First-principles data

CoIrSi4 in R-3m | PBEsol+DMFT | γ: 4.782 mJ/(mol K²)
NbS2 in R-3m | PBEsol+DMFT | γ: 5.148 mJ/(mol K²); vs expt.: NbS2 (2H, P63/mmc): Sommerfeld coefficient = 18 mJ/(mol K²) (approximate value)
epsilon-Ti2N in P42/mnm | PBEsol+DMFT | γ: 4.389 mJ/(mol K²)
Ni2B in I4/mcm | r²SCAN, harmonic | ratio of upper to lower edge energy of the lowest-energy phonon gap with the r2SCAN meta-GGA (taken as 1 if gapless): 1.1 | zero-point energy (ZPE) calculated with r2SCAN: 56.9 meV atom⁻¹ | S_vib(298 K, r2SCAN): 61.5 J/(mol K) | volumetric heat capacity at 298 K in the harmonic approximation (r2SCAN): 3.99 MJ/(m³·K); vs expt.: standard entropy = 66.3 J/(mol K) (tetragonal, 298 K)
AlVO3 in P-1 | r²SCAN+U | isochoric heat capacity CV at T = 50 K: 3.5 J/(mol K) | isochoric heat capacity CV at T = 100 K: 20.5 J/(mol K) | isochoric heat capacity CV at T = 200 K: 61.5 J/(mol K) | isochoric heat capacity CV at T = 298 K: 86.5 J/(mol K) | isochoric heat capacity CV at T = 600 K: 113.0 J/(mol K) | isochoric heat capacity CV at T = 1000 K: 120.0 J/(mol K)
V3MoS5Se3 in P3m1, lattice parameters set to W3MoS5Se3 values | PBEsol+DMFT | γ: 40.52 mJ/(mol K²)
Sr2Pd5Pt5 in Pmmm | r2SCAN | E_hull: 0.0 meV atom⁻¹ | cohesive energy: 4.91 eV/atom | density of states at the Fermi level: 0.65 per eV per atom | unenhanced Sommerfeld coefficient γ: 18.2 mJ/(mol K²) | density: 12.57 g/cc | ΔHf (incl. SOC): -0.523 eV/atom
CaCoRhP2 in I-4m2 | r2SCAN | E_hull: 42 meV atom⁻¹ | cohesive energy: 4.74 eV/atom | density of states at the Fermi level: 0.36 per eV per atom | unenhanced Sommerfeld coefficient γ: 4.25 mJ/(mol K²) | density: 5.85 g/cc
SnS2 in I-42d | a learned potential, harmonic, on a structure that the potential relaxed and DFT didn't | first phononic band gap edge ratio from a machine-learned interatomic potential (upper/lower, 1 when there is no gap): 1.92 | ZPE (MLIP): 38.7 meV atom⁻¹ | vibrational entropy at 298 K by a learned potential: 98.7 J/(mol K); vs expt.: SnS2 (hexagonal, P-3m1): standard entropy = 87.4 J/(mol K) (298 K)
ScRhAu in P63/mmc | r2SCAN | E_hull: 90 meV atom⁻¹ | cohesive energy: 5.05 eV/atom | density of states at the Fermi level: 0.49 per eV per atom | unenhanced Sommerfeld coefficient γ: 3.48 mJ/(mol K²) | density: 11.42 g/cc | ΔHf (incl. SOC): -0.761 eV/atom
Zr2Pt4AlSi3 in P-4m2 | r2SCAN | E_hull: 76 meV atom⁻¹ | cohesive energy: 6.20 eV/atom | density of states at the Fermi level: 0.26 per eV per atom | unenhanced Sommerfeld coefficient γ: 6.2 mJ/(mol K²) | density: 10.93 g/cc | ΔHf (incl. SOC): -1.022 eV/atom
MnRhAs in P-62m | r2SCAN | isochoric heat capacity CV at T = 50 K: 22.8 J/(mol K) | isochoric heat capacity CV at T = 100 K: 49.5 J/(mol K) | isochoric heat capacity CV at T = 200 K: 66.6 J/(mol K) | isochoric heat capacity CV at T = 298 K: 70.8 J/(mol K) | isochoric heat capacity CV at T = 600 K: 73.8 J/(mol K) | isochoric heat capacity CV at T = 1000 K: 74.4 J/(mol K)
Ag4PaF10 in I4/m | r2SCAN | E_hull: 17 meV atom⁻¹ | cohesive energy: 4.14 eV/atom | density of states at the Fermi level: 0.76 per eV per atom | unenhanced Sommerfeld coefficient γ: 27.0 mJ/(mol K²) | density: 6.44 g/cc | ΔHf (incl. SOC): -2.370 eV/atom
Ba2CrTaO6 in Fm-3m | r²SCAN+U | vib. entropy (50 K): 13 J/(mol K) | vib. entropy (100 K): 52 J/(mol K) | vib. entropy (200 K): 139 J/(mol K) | vib. entropy (298 K): 212 J/(mol K) | vib. entropy (600 K): 366 J/(mol K) | vib. entropy (1000 K): 488 J/(mol K)
MoSi in P4/nmm | PBEsol | lowest q = 0 optical phonon frequency ν_opt (minus sign if imaginary): 223.0 cm⁻¹ | coefficient of linear expansion at 300 K averaged over the three principal axes: 6.098 10⁻⁶/K | CTE perpendicular to c at 300 K: 6.056 10⁻⁶/K | linear thermal expansivity along c at 300 K: 6.184 10⁻⁶/K | thermodynamic Grüneisen parameter γth at 300 K: 1.626 | heat capacity Cp at 300 K: 44.22 J/(mol K)
Bi2InS4Cl in C2/m | r²SCAN+rVV10 | isochoric heat capacity CV at T = 50 K: 68.0 J/(mol K) | isochoric heat capacity CV at T = 100 K: 126.4 J/(mol K) | isochoric heat capacity CV at T = 200 K: 173.6 J/(mol K) | isochoric heat capacity CV at T = 298 K: 186.4 J/(mol K) | isochoric heat capacity CV at T = 600 K: 196.0 J/(mol K) | isochoric heat capacity CV at T = 1000 K: 198.4 J/(mol K)